hexagonal WSe2(0001) grown on monoclinic PbTi3O7(001) by r²SCAN+rVV10 with HSE06 band edges -> VBO (WSe2 − PbTi3O7) 1.95 eV, CBO (WSe2 − PbTi3O7) 0.0770 eV
α-B6O(0001) grown on monoclinic Nb2O5(100) by r²SCAN+rVV10 with HSE06 band edges -> VBO (B6O − Nb2O5) 1.07 eV, CBO (B6O − Nb2O5) -0.24 eV
I41/amd TiO2(101) on Cmcm Ta3N5(001), fit 2 by r²SCAN+rVV10 with HSE06 band edges -> VBO (TiO2 − Ta3N5) -2.19 eV, CBO (TiO2 − Ta3N5) -0.834 eV
lorándite TlAsS2(001) grown on cubic CdS(100) by r²SCAN+rVV10 with HSE06 band edges -> VBO (TlAsS2 − CdS) 0.25 eV, CBO (TlAsS2 − CdS) 0.30 eV